Simulation summary

Task: estimate the r2SCAN+rVV10 result for In2GeSe4 in C2/m, No. 12 (remark: has imaginary modes).
Answer: frequency of the most unstable phonon mode -44 cm-1, phonon cutoff frequency 211 cm-1 and highest LO phonon frequency at Γ 209 cm-1

Task: estimate the r²SCAN result for strontium hexafluoroarsenate in Pm-3m, No. 221 (remark: has imaginary modes).
Answer: frequency of the most unstable phonon mode -101 cm-1 and phonon cutoff frequency 787 cm-1

Task: estimate the r2SCAN+rVV10 result for Sr2ZrSe4 in Pbam (remark: has imaginary modes).
Answer: frequency of the most unstable phonon mode -26 cm-1, phonon cutoff frequency 264 cm-1 and highest LO phonon frequency at Γ 264 cm-1

Q: What does r2SCAN+U give for MgVP2O7 in C2, No. 5 (remark: has imaginary modes)?
A: The frequency of the most unstable phonon mode is -25 cm-1, the phonon cutoff frequency is 1234 cm-1 and the highest LO phonon frequency at Γ is 1234 cm-1.

Q: What does r2SCAN+rVV10 give for carbon in R-3m, No. 166 (remark: has imaginary modes)?
A: The frequency of the most unstable phonon mode is -34 cm-1 and the phonon cutoff frequency is 1644 cm-1.

Task: estimate the r²SCAN result for palmierite-type Ba3Nb2O8 (remark: has imaginary modes).
Answer: frequency of the most unstable phonon mode -47 cm-1, phonon cutoff frequency 874 cm-1 and highest LO phonon frequency at Γ 874 cm-1

Q: What does r2SCAN+rVV10 give for Ca2MnTe3 in Cmcm, No. 63 (remark: has imaginary modes)?
A: The frequency of the most unstable phonon mode is -10 cm-1, the phonon cutoff frequency is 234 cm-1 and the highest LO phonon frequency at Γ is 233 cm-1.

Task: estimate the r²SCAN result for BaSr4Ti5O15 in P4/mmm (remark: has imaginary modes).
Answer: frequency of the most unstable phonon mode -125 cm-1, phonon cutoff frequency 831 cm-1 and highest LO phonon frequency at Γ 779 cm-1

Q: What does r2SCAN+rVV10 give for BaTa2S6 in C2/m, No. 12 (remark: has imaginary modes)?
A: The frequency of the most unstable phonon mode is -45 cm-1, the phonon cutoff frequency is 453 cm-1 and the highest LO phonon frequency at Γ is 453 cm-1.

Q: What does r2SCAN+U give for Mn(SO4)F in C2/c, No. 15 (remark: has imaginary modes)?
A: The frequency of the most unstable phonon mode is -300 cm-1.

Task: estimate the r²SCAN result for NaCdVO4 in Cmcm (remark: has imaginary modes).
Answer: frequency of the most unstable phonon mode -13 cm-1, phonon cutoff frequency 927 cm-1 and highest LO phonon frequency at Γ 927 cm-1

Task: estimate the r²SCAN result for BaLa3(BO3)4 in R32, No. 155 (remark: has imaginary modes).
Answer: frequency of the most unstable phonon mode -53 cm-1

Task: estimate the r²SCAN result for BaMg2(PO4)2 in P-3, No. 147 (remark: has imaginary modes).
Answer: frequency of the most unstable phonon mode -33 cm-1, phonon cutoff frequency 1258 cm-1 and highest LO phonon frequency at Γ 1258 cm-1

Q: What does r2SCAN+rVV10 give for W3Te4Se2 in P3m1, No. 156 (remark: has imaginary modes)?
A: The frequency of the most unstable phonon mode is -8 cm-1 and the phonon cutoff frequency is 293 cm-1.

Q: What does r²SCAN give for Ca2IrO4 in Cmmm, No. 65 (remark: has imaginary modes)?
A: The frequency of the most unstable phonon mode is -601 cm-1.